We ran PBEsol on AuC<sub>6</sub> (P6/mmm) and found that its conventional cell volume is 85.23 Å³ and its number of formula units Z is 1.

When dinickel boride (I4/mcm) is calculated with OFR2, the unit cell volume (12 atoms) is 102.1 Å³.

We ran r2SCAN on Al<sub>2</sub>Cs<sub>2</sub>O<sub>9</sub>P<sub>2</sub> (P-1) and found that its unit cell volume (Z = 1) is 251.0 Å³.

When MgPb<sub>4</sub>Te<sub>7</sub>Zn<sub>2</sub> (Imm2) is calculated with PBEsol, the unit-cell volume (28 atoms) is 1066 Å³.

When ε-tricobalt nitride is calculated with HSE06 (remark: doubtful), the volume of the unit cell (Z = 2) is 89.23 Å³.

We ran SevenNet-0 (machine-learned potential) on Al<sub>5</sub>As<sub>3</sub>Se<sub>3</sub> (Pmm2) and found that its unit-cell volume (11 atoms) is 270.6 Å³.

We ran r2SCAN on AlIn<sub>2</sub>P<sub>2</sub>Sb (Imm2) and found that its cell volume V is 321.0 Å³ and its number of formula units Z is 2.

When AlFeRuZr (F-43m) is calculated with PBEsol, the volume of the conventional unit cell (16 atoms) is 229.2 Å³.